First-principles data

PBE run on hexagonal Co₁₂Zr₂As₇ (P6̄) finished: unit cell volume = 274.3 Å³, number of formula units Z = 1
PBEsol run on monoclinic Ga₄YN₅ (C2/m) finished: unit cell volume (20 atoms) = 209.6 Å³, volume per atom = 10.48 Å³
MACE-MPA-0 (machine-learned potential) run on orthorhombic SnSiO₄ (F222) finished: cell volume = 848.4 Å³, number of atoms in the cell = 48, volume per atom = 17.68 Å³
r²SCAN run on Y2BiO2 (I4/mmm) finished: volume of the conventional unit cell (Z = 2) = 201.9 Å³, volume per atom = 20.19 Å³
MACE-MPA-0 (machine-learned potential) run on orthorhombic GaSc₂N₃ (Immm) finished: volume of the conventional unit cell = 130.3 Å³, number of atoms in the cell = 12
PBEsol run on monoclinic InCaO₂Cl (C2/m) finished: unit cell volume = 359.7 Å³, number of formula units Z = 4
PET-OMAD-S+D3(BJ) (machine-learned potential) run on LiNbO3-type ZnSnO3 (R3c) finished: unit-cell volume (hexagonal axes) = 333.0 Å³, number of atoms in the cell = 30
r²SCAN+rVV10 run on tetragonal Zn₂SiTe₄ (I4̄) finished: cell volume = 406.8 Å³, number of atoms in the cell = 14
r²SCAN run on trigonal Ga₃Cu₂ (P3̄m1) finished: volume of the unit cell (Z = 1) = 74.71 Å³, volume per atom = 14.94 Å³
r²SCAN run on monoclinic InY₂Na₃O₆ (C2/m) finished: cell volume V (24 atoms) = 319.7 Å³
HSE06 run on tetragonal Ag₂Cs₃Cl₃IBr (I4̄m2) finished: unit cell volume (Z = 2) = 798.3 Å³
r²SCAN run on B2 IrY (Pm3̄m) finished: conventional cell volume = 39.88 Å³, number of atoms in the cell = 2, volume per atom = 19.94 Å³